Computed values

[r²SCAN] PWO-III: minimum tungsten–oxygen bond distance d_min = 1.75 Å, minimum lead–oxygen bond distance d_min = 2.38 Å
[GGA-PBEsol] niobium cobalt boride NbCo₂B in P2₁/c: K0 = 284 GPa
[r2SCAN+SOC] Ca3Al3TaSi2O14 in P321, holes (remark: The holes are so heavy that they may hop rather than move in bands, which the calculation assumes): largest ratio of power factor to scattering time at 300 K = 14 ×10¹⁰ W/(m K² s), largest ratio of power factor to scattering time at 600 K = 16 ×10¹⁰ W/(m K² s), largest ratio of power factor to scattering time at 900 K = 16 ×10¹⁰ W/(m K² s)
[r2SCAN+rVV10] silver neptunium chloride Ag₃NpCl₇ in Cm: effective density of states in the valence band at 300 K = 4.9e+20 cm^-3, ΔE to next VB (same spin) = 0.15 eV, absolute VBM↑–VBM↓ separation = 0.04 eV
[TM] intermetallic MoMnFeGa in F4̄3m: calculated energy gap = 0.00 eV
[r²SCAN] La3Fe2Ge7 in Cmmm: heat of formation = -0.53 eV/atom
[r²SCAN] dicalcium stannide (Ca₂Sn) in P6₃/mmc: real part ε1 of the complex permittivity for 633 nm light = 17, imaginary part of the dielectric function at 633 nm = 26
[HSE] Cu2IrO6 in Pnnm: calculated energy gap = 0.00 eV